Compound	Space group	Functional	Result
Hf2MoCN2	#44	SevenNet-l3i5 (machine-learned potential)	unit cell volume (12 atoms) 139.4 Å³; volume per atom 11.61 Å³
Na2HgSiTe4	#82	r2SCAN	unit cell volume 567.8 Å³; number of formula units Z 2